compound & symmetry & functional & remark & result \\
\hline
monoclinic VCd$_{2}$PO$_{7}$ & P2$_{1}$, #4 & PBE+U & - & total magnetic moment 0.00 μB/formula unit \\
rhombohedral SnAgCl$_{3}$ & R3c, #161 & r2SCAN+rVV10 & - & magnetic moment per formula unit 0.00 μB \\
hexagonal Rh$_{3}$La$_{2}$C$_{2}$ & P6$_{3}$/mmc, #194 & r2SCAN meta-GGA & - & total magnetic moment 0.00 μB/formula unit \\
trigonal PbCoIrO$_{6}$ & P$\bar{3}$1m, #162 & r2SCAN meta-GGA & doubtful; another spin order may be lower & total magnetic moment 0.58 μB per formula unit \\